Simulation summary

Ti₅VN₆ (C2/m)
functional: r²SCAN
elastic stiffness constant C11: 542 GPa
elastic stiffness constant C12: 154 GPa
elastic stiffness constant C13: 167 GPa
elastic stiffness constant C22: 535 GPa
elastic stiffness constant C23: 167 GPa
elastic stiffness constant C33: 521 GPa